Zr₃Te₂ (space group I4/mmm) / r2SCAN+rVV10 / layer strain when freed: 0.0 % / layer spacing in the crystal: 9.09 Å / shortest contact between layers: 4.02 Å
Sr4Te3 (space group R-3m) / r2SCAN+rVV10 / layer strain when freed: -0.8 % / layer spacing in the crystal: 15.26 Å / shortest contact between layers: 4.43 Å